DFT results

monoclinic La6Bi3AsTe2 [C2/m] by r2SCAN+rVV10 -> field gradient Vzz (As) -1.23 ×10²¹ V/m², field gradient's asymmetry (As) 0.23, quadrupole coupling size (As) 9.22 MHz, highest NQR line (As) 4.65 MHz, field gradient Vzz (Te) -2.36 ×10²¹ V/m², field gradient's asymmetry (Te) 0.17
monoclinic NH4B11O16(OH)2 [C2/c] by r2SCAN+rVV10 -> field gradient Vzz (N) -0.57 ×10²¹ V/m², field gradient's asymmetry (N) 0.48, quadrupole coupling size (N) 0.280 MHz, highest NQR line (N) 0.244 MHz
rhombohedral Sr3Pt7Zn2 [R-3m] by r²SCAN -> field gradient Vzz (Zn) -8.00 ×10²¹ V/m², field gradient's asymmetry (Zn) 0.00, quadrupole coupling size (Zn) 23.6 MHz, highest NQR line (Zn) 7.08 MHz
orthorhombic Ca2AuGe2Si [Fmmm] by r²SCAN -> field gradient Vzz (Ge) 4.66 ×10²¹ V/m², quadrupole coupling size (Ge) 22.1 MHz, highest NQR line (Ge) 3.67 MHz, field gradient Vzz (Si) 1.95 ×10²¹ V/m²
trigonal LiNpCu2P2 [P-3m1] by r²SCAN -> field gradient Vzz (Li) 0.00 ×10²¹ V/m², field gradient Vzz (Cu) 3.01 ×10²¹ V/m², field gradient's asymmetry (Cu) 0.00, quadrupole coupling size (Cu) 16.0 MHz, highest NQR line (Cu) 8.01 MHz, field gradient Vzz (P) 0.18 ×10²¹ V/m²
ScPd6Sn [P4/mmm] by r²SCAN -> field gradient Vzz (Sc) -1.16 ×10²¹ V/m², field gradient's asymmetry (Sc) 0.00, quadrupole coupling size (Sc) 6.15 MHz, highest NQR line (Sc) 1.32 MHz, field gradient Vzz (Sn) 2.55 ×10²¹ V/m², field gradient's asymmetry (Sn) 0.00
tetragonal HfWAl6 [P4/mmm] by r²SCAN -> field gradient Vzz (Hf) -10.6 ×10²¹ V/m², field gradient's asymmetry (Hf) 0.00, quadrupole coupling size (Hf) 863 MHz, highest NQR line (Hf) 185 MHz, field gradient Vzz (W) -33.4 ×10²¹ V/m², field gradient's asymmetry (W) 0.00
Ba2GaSiP [P21/m] by r2SCAN+rVV10 -> field gradient Vzz (P) -4.90 ×10²¹ V/m², field gradient's asymmetry (P) 0.84
NaCo3(HAsO4)2(AsO4) [C2/c] by r2SCAN+U -> field gradient Vzz (Na) 2.12 ×10²¹ V/m², field gradient's asymmetry (Na) 0.22, quadrupole coupling size (Na) 5.34 MHz, highest NQR line (Na) 2.69 MHz, field gradient Vzz (H) 1.04 ×10²¹ V/m², field gradient's asymmetry (H) 0.49
monoclinic AgCd5Cl12 [C2/m] by r2SCAN+rVV10 -> field gradient Vzz (Ag) -12.6 ×10²¹ V/m², field gradient's asymmetry (Ag) 0.14
tetragonal YPt6Sb [P4/mmm] by r²SCAN -> field gradient Vzz (Y) 0.98 ×10²¹ V/m², field gradient's asymmetry (Y) 0.00, field gradient Vzz (Sb) 0.30 ×10²¹ V/m², field gradient's asymmetry (Sb) 0.00, quadrupole coupling size (Sb) 3.90 MHz, highest NQR line (Sb) 1.17 MHz
orthorhombic Mg2Zr4Ti [Cmmm] by r²SCAN -> field gradient Vzz (Mg) -0.88 ×10²¹ V/m², field gradient's asymmetry (Mg) 0.92, quadrupole coupling size (Mg) 4.24 MHz, highest NQR line (Mg) 1.14 MHz, field gradient Vzz (Ti) 0.57 ×10²¹ V/m², field gradient's asymmetry (Ti) 0.15
CaRu2SiC [Cmcm] by r²SCAN -> field gradient Vzz (Ca) -0.53 ×10²¹ V/m², field gradient's asymmetry (Ca) 0.19, quadrupole coupling size (Ca) 0.521 MHz, highest NQR line (Ca) 0.111 MHz, field gradient Vzz (Ru) -9.54 ×10²¹ V/m², field gradient's asymmetry (Ru) 0.67
Sr2ScGaS5 [Cmc21] by r²SCAN -> field gradient Vzz (Sc) 1.01 ×10²¹ V/m², field gradient's asymmetry (Sc) 0.27, quadrupole coupling size (Sc) 5.35 MHz, highest NQR line (Sc) 1.14 MHz, field gradient Vzz (Ga) -4.91 ×10²¹ V/m², field gradient's asymmetry (Ga) 0.70
orthorhombic Ba3Pd2Bi7 [Cmmm] by r2SCAN+rVV10 -> field gradient Vzz (Pd) 2.23 ×10²¹ V/m², field gradient's asymmetry (Pd) 0.80, quadrupole coupling size (Pd) 35.5 MHz, highest NQR line (Pd) 9.70 MHz
monoclinic YSF [C2/m] by r²SCAN -> field gradient Vzz (Y) -1.96 ×10²¹ V/m², field gradient's asymmetry (Y) 0.55, field gradient Vzz (S) -1.29 ×10²¹ V/m², field gradient's asymmetry (S) 0.39, quadrupole coupling size (S) 2.17 MHz, highest NQR line (S) 1.11 MHz
monoclinic La2CuTe4 [P2_1] by r2SCAN+rVV10 -> field gradient Vzz (Cu) 2.59 ×10²¹ V/m², field gradient's asymmetry (Cu) 0.71, quadrupole coupling size (Cu) 13.8 MHz, highest NQR line (Cu) 7.43 MHz
monoclinic La3Co2Ga4 [C2/m] by r²SCAN -> field gradient Vzz (Co) 3.86 ×10²¹ V/m², field gradient's asymmetry (Co) 0.27, quadrupole coupling size (Co) 39.2 MHz, highest NQR line (Co) 8.33 MHz
tetragonal SrNi4Ge4 [I4/m] by r²SCAN -> field gradient Vzz (Sr) 6.77 ×10²¹ V/m², field gradient's asymmetry (Sr) 0.00, quadrupole coupling size (Sr) 49.9 MHz, highest NQR line (Sr) 8.32 MHz, field gradient Vzz (Ni) -1.33 ×10²¹ V/m², field gradient's asymmetry (Ni) 0.71
tetragonal Ca2MgPd3Sn4 [P-4m2] by r²SCAN -> field gradient Vzz (Ca) 1.38 ×10²¹ V/m², field gradient's asymmetry (Ca) 0.06, quadrupole coupling size (Ca) 1.37 MHz, highest NQR line (Ca) 0.292 MHz, field gradient Vzz (Mg) -0.25 ×10²¹ V/m², field gradient's asymmetry (Mg) 0.00
Ca3Ga3Ge2 [Cmcm] by r²SCAN -> field gradient Vzz (Ge) -6.10 ×10²¹ V/m², field gradient's asymmetry (Ge) 0.48, quadrupole coupling size (Ge) 28.9 MHz, highest NQR line (Ge) 4.73 MHz
orthorhombic Cu2Zn4Al [Cmmm] by r²SCAN -> field gradient Vzz (Cu) -2.51 ×10²¹ V/m², field gradient's asymmetry (Cu) 0.54, quadrupole coupling size (Cu) 13.4 MHz, highest NQR line (Cu) 7.00 MHz, field gradient Vzz (Al) 1.29 ×10²¹ V/m², field gradient's asymmetry (Al) 0.29
cubic Pu3Br3Cl4 [I-43d] by r2SCAN+U -> field gradient Vzz (Br) -6.75 ×10²¹ V/m², field gradient's asymmetry (Br) 0.07, quadrupole coupling size (Br) 50.3 MHz, highest NQR line (Br) 25.2 MHz, field gradient Vzz (Cl) -4.93 ×10²¹ V/m², field gradient's asymmetry (Cl) 0.05
EuAgSeF [P4/nmm] by r²SCAN -> field gradient Vzz (Se) 9.45 ×10²¹ V/m², field gradient's asymmetry (Se) 0.00, field gradient Vzz (F) 0.28 ×10²¹ V/m², field gradient's asymmetry (F) 0.00
monoclinic PdIrTe4 [P2/m] by r2SCAN+rVV10 -> field gradient Vzz (Pd) 3.80 ×10²¹ V/m², field gradient's asymmetry (Pd) 0.52, quadrupole coupling size (Pd) 60.7 MHz, highest NQR line (Pd) 17.4 MHz
monoclinic Na3CrSiO4(CO3) [P2_1/m] by r2SCAN+U -> field gradient Vzz (C) 2.89 ×10²¹ V/m², field gradient's asymmetry (C) 0.14
tetragonal Cs3In2I5Br2 [I4/mmm] by r2SCAN+rVV10 -> field gradient Vzz (In) 1.31 ×10²¹ V/m², field gradient's asymmetry (In) 0.00, quadrupole coupling size (In) 24.4 MHz, highest NQR line (In) 4.06 MHz, field gradient Vzz (Br) 15.5 ×10²¹ V/m², field gradient's asymmetry (Br) 0.00
C28H32NiP2S2 [P-1] by r2SCAN+rVV10 -> field gradient Vzz (Ni) -7.45 ×10²¹ V/m², field gradient's asymmetry (Ni) 0.38, quadrupole coupling size (Ni) 29.2 MHz, highest NQR line (Ni) 14.9 MHz, field gradient Vzz (P) -7.04 ×10²¹ V/m², field gradient's asymmetry (P) 0.07
Ta4Ir5Zn [P4/mmm] by r²SCAN -> field gradient Vzz (Zn) 0.09 ×10²¹ V/m², field gradient's asymmetry (Zn) 0.00, quadrupole coupling size (Zn) 0.251 MHz, highest NQR line (Zn) 0.075 MHz
hexagonal ZrSnS2 [P6_3/mmc] by r²SCAN -> field gradient Vzz (Zr) -4.88 ×10²¹ V/m², field gradient's asymmetry (Zr) 0.00, quadrupole coupling size (Zr) 20.8 MHz, highest NQR line (Zr) 6.23 MHz, field gradient Vzz (Sn) 12.6 ×10²¹ V/m², field gradient's asymmetry (Sn) 0.00
triclinic AgFeBrCl3 [P1] by r2SCAN+U+rVV10 -> field gradient Vzz (Ag) -1.27 ×10²¹ V/m², field gradient's asymmetry (Ag) 0.99, field gradient Vzz (Fe) 1.27 ×10²¹ V/m², field gradient's asymmetry (Fe) 0.67, field gradient Vzz (Br) -19.6 ×10²¹ V/m², field gradient's asymmetry (Br) 0.87
tetragonal Mn2PdCuN [P4/mmm] by r²SCAN -> field gradient Vzz (Mn) -6.76 ×10²¹ V/m², field gradient's asymmetry (Mn) 0.13, quadrupole coupling size (Mn) 53.9 MHz, highest NQR line (Mn) 16.1 MHz, field gradient Vzz (Cu) -2.63 ×10²¹ V/m², field gradient's asymmetry (Cu) 0.00